Simulation summary

Cu2HgIn2S5 (space group Cm), Si on Cu's site; r2SCAN, against HSE06's band edges; defect's deepest level, from the nearer band edge 0.15 eV
Mg₃HgS₄ (space group P4̄3m, no. 215), boron interstitial defect (Bᵢ); r2SCAN, against HSE06's band edges; defect's deepest level, from the nearer band edge 1.16 eV
CuGaCOCl₄ (space group P1̄, no. 2), substitutional sulfur impurity at the chlorine site (SCl); r2SCAN+rVV10, against HSE06's band edges; defect's deepest level, from the nearer band edge 2.31 eV; defect's acceptor level, above the valence-band top 2.31 eV; defect's classical barrier to capture 1.94 eV
BaSr2O3 (space group P-3m1), O vacancy; r2SCAN, against HSE06's band edges; defect's deepest level, from the nearer band edge 1.64 eV
BaTe2O6 (space group Cmcm), Sn on Te's site; r2SCAN, against HSE06's band edges; defect's deepest level, from the nearer band edge 1.24 eV
Bi₄GeSe₇ (space group P3̄m1, no. 164), hydrogen interstitial defect (Hᵢ); r2SCAN+rVV10, against HSE06's band edges; defect's deepest level, from the nearer band edge 0.00 eV; defect's donor level, below the conduction-band bottom 0.00 eV; defect's acceptor level, above the valence-band top 0.85 eV; formation energy of interstitial H⁺ at the valence-band top 0.79 eV
ZnInAlO₄ (space group Cmcm, no. 63), fluorine interstitial defect (Fᵢ); r2SCAN, against HSE06's band edges; defect's deepest level, from the nearer band edge 1.47 eV; defect's acceptor level, above the valence-band top 1.47 eV